We ran GGA-PBEsol on Ge3Si2C3 (P3m1) and found that its unit-cell volume is 110.2 Å³ and its number of atoms in the cell is 8. We ran PBE+D3 on hexagonal GaBNP (P-6m2) and found that its unit-cell volume is 62.53 Å³ and its number of formula units Z is 1. When monoclinic KAl2SbO6 (Cm) is calculated with r²SCAN+rVV10, the unit-cell volume (Z = 10) is 1161 Å³ and the volume per atom is 11.61 Å³. When Au2Sn (Cmc21) is calculated with PET-OMat-S (machine-learned potential), the unit-cell volume is 256.7 Å³ and the number of atoms in the cell is 12. When FeRhAl2 (P4/mmm) is calculated with MACE-MPA-0 (machine-learned potential), the unit-cell volume (4 atoms) is 50.25 Å³ and the volume per atom is 12.56 Å³. We ran r²SCAN on tetragonal Zn2NI (I-42d) and found that its unit-cell volume is 313.4 Å³, its number of atoms in the cell is 16 and its volume per atom is 19.59 Å³. When SrPb2F6 (Immm) is calculated with r²SCAN, the unit-cell volume (Z = 2) is 304.7 Å³. When MgAl2Si2As2 (R-3m) is calculated with HSE06+D3, the unit-cell volume (hexagonal axes, 21 atoms) is 422.1 Å³.